Simulation summary

1. K3U2VTe6 [C2/m]: r²SCAN+rVV10 main component Vzz of the EFG tensor at V -1.37 ×10²¹ V/m², asymmetry parameter of the electric field gradient at V 0.48, magnitude of the V quadrupole coupling constant 1.72 MHz, maximum vanadium nuclear quadrupole resonance (NQR) frequency 0.360 MHz
2. Au4AgCa5 [P4/mmm]: r²SCAN ε″ (interband, 3 eV) 5.4, ε″ (interband, 5 eV) 5.6